DFT results

With r²SCAN+U, we obtain for O3-NaVO2 a crystal density of 4.21 g/cm3 and an energy relative to competing phases of -51 meV/atom.